## TcTiMn2O6 (P-1)
r2SCAN+U results
net moment per formula unit: 0.00 μB

## MoCuTl2F6 (Fm-3m)
r2SCAN+U results
remark: the magnetic order is undecided
net moment per formula unit: 0.00 μB